Simulation summary

When Ni7Ge (Fm-3m) is calculated with PBEsol, the cell volume V is 341.2 Å³ and the number of atoms in the cell is 32.
When In (I4/mmm) is calculated with LDA, the cell volume is 49.92 Å³ and the number of atoms in the cell is 2.
We ran r2SCAN+SOC on Cd3Sc3As3SeS2 (Cm) and found that its unit cell volume is 657.5 Å³ and its number of atoms in the cell is 24.
When SSeZn2 (P4/mmm, No. 123) is calculated with PET-OMAD-S (machine-learned potential), the cell volume is 68.34 Å³ and the number of formula units Z is 1.
We ran PBEsol on PbSiGe3C5 (R3m) and found that its conventional cell volume (hexagonal axes, Z = 3) is 381.5 Å³.
We ran LDA on Ge2Pb5Si3 (R3m, No. 160) and found that its volume of the unit cell (hexagonal axes) is 815.0 Å³, its number of formula units Z is 3 and its volume per atom is 27.17 Å³.
We ran LAK on CrIn2O6 (I-42m, No. 121) and found that its unit cell volume (Z = 2) is 226.5 Å³.
We ran PBEsol on Be2HgS2Te (P3m1, No. 156) and found that its cell volume V is 237.0 Å³ and its number of atoms in the cell is 12.
We ran r2SCAN on UNiSi (Pnma) and found that its unit cell volume (Z = 4) is 202.7 Å³.
When BiGaO6Te (P-31c, No. 163) is calculated with HSE06, the unit cell volume (18 atoms) is 230.6 Å³.
When Co8Fe4GaSi3 (Pm-3m, No. 221) is calculated with r2SCAN-L, the unit cell volume is 178.4 Å³, the number of atoms in the cell is 16 and the volume per atom is 11.15 Å³.
When Zr6Sn2P (P-62m) is calculated with r2SCAN, the volume of the conventional unit cell is 193.2 Å³ and the number of atoms in the cell is 9.